DFT-r2SCAN run on AgPtAuO2 (space group Cmc21, no. 36) finished: total magnetic moment = 0.00 μB/formula unit
DFT-HSE06 run on potassium magnesium hydride (space group Pm-3m, no. 221) finished: magnetic moment = 0.00 μB/formula unit